First-principles data

Calculations on PtN2S2 (space group C2/m) with r²SCAN+rVV10 with HSE06 band edges yield an n-type Fermi-level limit below the conduction band edge of -0.55 eV.